Computed values

| Compound | Space group | Theory | L* value | CIE a* | Colour coordinate b* | CIELAB chroma C* |
|---|---|---|---|---|---|---|
| CaAu3Ga4 | P4/mmm | r2SCAN meta-GGA | 84 | 1 | 0.00 | 1 |
| CuPt2Ca2 | Immm, orthorhombic | r2SCAN meta-GGA | 71 | 1 | 1 | 1 |
| CaAg3Al3 | P21/m | r2SCAN meta-GGA | 85 | -2 | -1 | 2 |
| Zn5NiY6 | Cmmm, orthorhombic | r2SCAN meta-GGA | 74 | -1 | 1 | 2 |
| Pt4Fe5 | I4/mmm, tetragonal | r2SCAN meta-GGA | 82 | 1 | 2 | 2 |
| Sr2ZnIn2 | Amm2 | r2SCAN meta-GGA | 76 | 5 | 3 | 6 |
| YNiCuAl | R3m | r2SCAN meta-GGA | 79 | -1 | 0.00 | 1 |
| CuNiMg6 | Amm2, orthorhombic | r2SCAN meta-GGA | 90 | 1 | -1 | 1 |
| Cu4ZrHf2Si4 | Immm, orthorhombic | r2SCAN meta-GGA | 76 | -1 | -3 | 3 |
| Pt3BaGeSb | Cmcm, orthorhombic | r2SCAN meta-GGA | 74 | 4 | 0.00 | 4 |
| Rh4La2Ge3As | P-4m2, tetragonal | r2SCAN meta-GGA | 73 | -1 | 0.00 | 1 |
| hexagonal manganese antimonide | - | r2SCAN meta-GGA | 77 | -1 | 4 | 5 |